Calculated properties

Cs3KF4 (space group R3m) by DFT (PBEsol) → cell volume (hexagonal axes) 605.1 Å³, number of atoms in the cell 24